formula; symmetry; case; theory; remark; result
TaP2; P6/mmm; -; r²SCAN; -; E_form 0.3 eV/atom
TiV2Te6; C2/m, #12; -; r²SCAN+rVV10; -; "magnitude of C_Q(V) 5.39 MHz; highest zero-field quadrupole resonance frequency of the V nuclei 1.11 MHz"
Cs3AcF7; Cm, #8; -; HSE; -; "computed minimum direct band gap 1.68 eV; computed E_g (with SOC) 1.54 eV"
barium yttrium oxide; Pnma, #62; (100)-oriented surface, half a layer of Ba termination above O, from the bulk band edges; HSE; -; surface EA -0.8 eV
Sc3OsC4; C2/m; -; r²SCAN + spin-orbit coupling; The undoped crystal's own electrons and holes change the coefficient by 10 μV/K or more up to 10²¹ per cm³ at 300 K, up to 10²¹ at 600 K and up to 10²¹ at 900 K, and the second set's often at heavier doping and lower temperature too. Those values hang on the overlap, and on giving electrons and holes the same relaxation time. r2SCAN can close a real gap. HSE06 gives these bands no gap; "undoped thermopower S at 300 K with relaxation time inversely proportional to the DOS -10 μV/K; undoped thermopower S at 600 K with relaxation time inversely proportional to the DOS 4 μV/K; undoped thermopower S at 900 K with relaxation time inversely proportional to the DOS 16 μV/K"
Ta4Ga2N; Pbam, #55; -; r²SCAN; -; "average volume of tantalum atoms by Bader partitioning 16.0 Å³; average volume of gallium atoms by Bader partitioning 17.1 Å³; average volume of nitrogen atoms by Bader partitioning 9.9 Å³"
K2SiP2; Ibam, #72; -; r²SCAN and r²SCAN+rVV10; -; highest infrared-active longitudinal optical mode frequency 496 cm-1
SrCdZnO3; P2_1/m, #11; -; r²SCAN shifted to the HSE06 gap; -; "computed absorption onset energy minus bandgap 0.34 eV; lowest photon energy with direct absorption coefficient α_dir ≥ 10 μm⁻¹ 3.71 eV; α at 589 nm (direct transitions only) 0.00 per μm; limiting efficiency of a 0.5-micrometre-thick solar cell based on the direct absorption spectrum 4.3 %"
Cs2CoBr2F2; C2/m, #12; -; r²SCAN+U+rVV10; -; "E_hull 72 meV atom⁻¹; mass density 4.61 g/cc"
AgCuAl2S4; I-42m; Cu vacancy; DD-RSH-CAM; -; "(-1/0) defect level above the top of the valence band 0.25 eV; (-1/0) defect level below the bottom of the conduction band 3.04 eV"
IrTe2; P-3m1; -; r²SCAN+rVV10; -; density of electronic states at ε_F 0.57 per eV per atom
Sr2IrPdN; P4/mmm, #123; -; r²SCAN; -; "colour parameter L* 75; a* (CIELAB colour) 0.00; colour coordinate b* -3; CIELAB chroma C* 3"